We ran SevenNet-0 (machine-learned potential) on Ba3SrNb2O9 in P-3m1 and found that its volume of the unit cell is 246.3 Å³ and its number of atoms in the cell is 15.

We ran PET-OMAD-S+D3(BJ) (machine-learned potential) on Na3LiInVO6 in P1 and found that its conventional cell volume (12 atoms) is 166.7 Å³.

We ran DFT-r2SCAN on Sr3RuFe2O9 in P-3m1 and found that its unit-cell volume (15 atoms) is 176.8 Å³.

We ran DFT-PBEsol on GaInAsN in Pmm2 and found that its cell volume V (Z = 1) is 74.38 Å³.